Computed values

| compound | space group | method | remark | result |
|---|---|---|---|---|
| CsK2Cu3P2 | R-3m, no. 166 | r2SCAN+rVV10 | - | ΔE_hull 0.0 meV atom⁻¹; cohesion energy 3.18 eV per atom; mass per unit volume 4.02 g/cc |
| melt-quenched amorphous Ta0.61Ti0.39O2.305 | - | r2SCAN+rVV10 | a learned potential made the glass | 300 K min. thermal conductivity (Cahill-Pohl) 0.88 W/(m K); high-temperature limit of the Cahill-Pohl minimum thermal conductivity 0.96 W/(m K); longitudinal speed of sound 4.61 km s⁻¹; v_T 2.47 km s⁻¹ |
| trigonal SiO2(10-10) grown on orthorhombic Ca2Ga2O5(010) | - | r2SCAN+rVV10 | - | minimum atom–atom distance between film and substrate 1.60 Å |
| RhPtCuIn | F-43m | r2SCAN | - | ħω_p (intraband, unscreened) 5.14 eV; ħω of the lowest plasmon 16.31 eV; negative of the ratio of the real to the imaginary part of the permittivity at 633 nm 0.19; fraction of incident sunlight absorbed by an opaque specimen 42 %; visible transmittance T_vis at a film thickness of 10 nm 26 %; mean imaginary part of the interband dielectric function from 800 to 2500 nm 25 |